First-principles data

Crystal	Symmetry	Functional	n_∞	ε_∞	Index of refraction at 589 nm	Double refraction at long wavelengths	Birefringence (λ = 589 nm)	Abbe number (ν_d)
KCuGaF6	P21/c, No. 14	r²SCAN shifted to the HSE06 gap	1.43	2.05	1.44	0.034	0.038	85